Computed values

With r²SCAN, we obtain for the potassium magnesium ruthenium hydride K₂MgRuH₆ (P3̄m1) a cell volume V of 148.5 Å³, a number of atoms in the cell of 10 and a volume per atom of 14.85 Å³.

With GGA-PBEsol, we obtain for B27 titanium monosilicide a volume of the conventional unit cell (8 atoms) of 116.0 Å³.